According to r2SCAN, ZrTiGe [P-62m] has a Zr 4d partial density of states at the Fermi level per eV per Zr atom of 0.62, a Ti 3d partial density of states at the Fermi level per eV per Ti atom of 0.85, a Ge 4s partial density of states at the Fermi level per eV per Ge atom of 0.008 and a Ge 4p partial density of states at the Fermi level per eV per Ge atom of 0.085.
At the r2SCAN + SOC level, holes in BaBi2Nb2O9 [I4/mmm] shows a peak τ-scaled power factor σS²/τ at 300 K of 8.2 ×10¹⁰ W/(m K² s), a peak τ-scaled power factor σS²/τ at 600 K of 16 ×10¹⁰ W/(m K² s) and a peak τ-scaled power factor σS²/τ at 900 K of 24 ×10¹⁰ W/(m K² s).